r2SCAN run on Sc2MgPd9 (space group P4/mmm) finished: plasma energy ħω_p = 4.52 eV, Fermi velocity vF (rms) = 4.01 ×10⁵ m/s, ρ0 × λ = 11.5 ×10⁻¹⁶ Ω m², lowest plasma frequency ωp = 3.72 eV, maximum plasma energy ħω_p = 4.86 eV, ρλ along the most favorable axis = 10.4 ×10⁻¹⁶ Ω m²
r2SCAN run on La₄C₅Cl₂ (space group C2/m) finished: plasma energy ħω_p = 2.71 eV, Fermi velocity vF (rms) = 4.00 ×10⁵ m/s, ρ0 × λ = 29.9 ×10⁻¹⁶ Ω m², lowest plasma frequency ωp = 2.16 eV, maximum plasma energy ħω_p = 2.95 eV, ρλ along the most favorable axis = 25.5 ×10⁻¹⁶ Ω m²
r2SCAN+rVV10 run on La₆P₃TeS₂ (space group C2/m) finished: plasma energy ħω_p = 3.60 eV, Fermi velocity vF (rms) = 5.94 ×10⁵ m/s, ρ0 × λ = 23.6 ×10⁻¹⁶ Ω m², lowest plasma frequency ωp = 3.35 eV, maximum plasma energy ħω_p = 3.76 eV, ρλ along the most favorable axis = 22.3 ×10⁻¹⁶ Ω m²
r2SCAN run on RhTi₆S₁₂ (space group C2/m) finished: plasma energy ħω_p = 1.76 eV, Fermi velocity vF (rms) = 2.77 ×10⁵ m/s, ρ0 × λ = 47.5 ×10⁻¹⁶ Ω m², lowest plasma frequency ωp = 1.42 eV, maximum plasma energy ħω_p = 1.93 eV, ρλ along the most favorable axis = 41.0 ×10⁻¹⁶ Ω m²
r2SCAN run on La₅Ni₄ (space group C2/m) finished: plasma energy ħω_p = 2.70 eV, Fermi velocity vF (rms) = 2.68 ×10⁵ m/s, ρ0 × λ = 19.5 ×10⁻¹⁶ Ω m², lowest plasma frequency ωp = 2.33 eV, maximum plasma energy ħω_p = 3.11 eV, ρλ along the most favorable axis = 14.6 ×10⁻¹⁶ Ω m²
r2SCAN run on RuIrPd₂ (space group R3m) finished: plasma energy ħω_p = 6.41 eV, Fermi velocity vF (rms) = 4.38 ×10⁵ m/s, ρ0 × λ = 6.08 ×10⁻¹⁶ Ω m², lowest plasma frequency ωp = 5.69 eV, maximum plasma energy ħω_p = 6.74 eV, ρλ along the most favorable axis = 5.56 ×10⁻¹⁶ Ω m²
r2SCAN run on MnPd12Sn3 (space group P4/mmm) finished: plasma energy ħω_p = 2.86 eV, Fermi velocity vF (rms) = 3.16 ×10⁵ m/s, ρ0 × λ = 22.5 ×10⁻¹⁶ Ω m², lowest plasma frequency ωp = 2.47 eV, maximum plasma energy ħω_p = 3.04 eV, ρλ along the most favorable axis = 20.4 ×10⁻¹⁶ Ω m²
r2SCAN run on Nb₅W₄Al (space group P4/mmm) finished: plasma energy ħω_p = 4.39 eV, Fermi velocity vF (rms) = 5.41 ×10⁵ m/s, ρ0 × λ = 15.0 ×10⁻¹⁶ Ω m², lowest plasma frequency ωp = 3.08 eV, maximum plasma energy ħω_p = 4.92 eV, ρλ along the most favorable axis = 12.4 ×10⁻¹⁶ Ω m²